Task: estimate the TM result for a 2D sheet of VZr₂Te₆.
Answer: work function Φ 4.93 eV

Task: estimate the r2SCAN+U result for NbMnBa₂O₆ [I4/mmm, no. 139] (at 600 kelvin).
Answer: lattice thermal conductivity 3.3 W/m-K, monoisotopic lattice thermal conductivity 3.3 W/m-K, lattice thermal conductivity at a grain size of 100 nm 2.8 W/m-K, lattice component of thermal diffusivity 1.1 mm²/s, isochoric volumetric heat capacity 2.91 MJ/(m³ K) and anharmonic phonon linewidth as a percentage of phonon frequency (weighted by heat capacity) 4.6

Q: What does PBEsol give for NiPtIr₂ [Pmm2, no. 25] (remark: without LO-TO splitting)?
A: The ω_max(Γ) is 226 1/cm.

In experiments on As2O3 (P21/c), the formation enthalpy is -654.8 kJ/mol, or -1.357 eV/atom (monoclinic (claudetite), 298 K).
Task: estimate the RPA result for claudetite (As₂O₃) [P2₁/c, no. 14] (structure relaxed with r2SCAN+rVV10).
Answer: ΔEf -1.36 eV per atom

Q: What does PBEsol give for Ga₆Mn [Cmcm, no. 63]?
A: The volume per atom is 15.3 Å^3/atom.

Task: estimate the r2SCAN+rVV10 result for PbGeTe₂ [R-3m, no. 166].
Answer: energy above the convex hull 50 meV/atom, atomization energy per atom 3.27 eV per atom, volumetric mass density 7.38 g cm⁻³ and SOC-corrected formation energy -0.184 eV per atom

Task: estimate the r2SCAN result for SnAu₂Sr [P6₃/mmc, no. 194].
Answer: stiffness coefficient c11 100 GPa, stiffness coefficient c12 58.4 GPa, stiffness coefficient c13 38.2 GPa, stiffness coefficient c33 49.1 GPa and stiffness coefficient c44 25.7 GPa

Q: What does r2SCAN give for Cu2Au2Zn7 [C2/m]?
A: The unscreened intraband plasma energy is 6.85 eV, the minimum principal-axis bare plasma energy ħω_p,min is 6.43 eV, the first (lowest) plasmon energy is 11.88 eV, the plasmonic figure of merit −ε′/ε″ at 633 nm is 0.47, the percentage of solar radiation absorbed by an opaque slab is 28 % and the luminous transmittance of a 10 nm thick film is 17 %.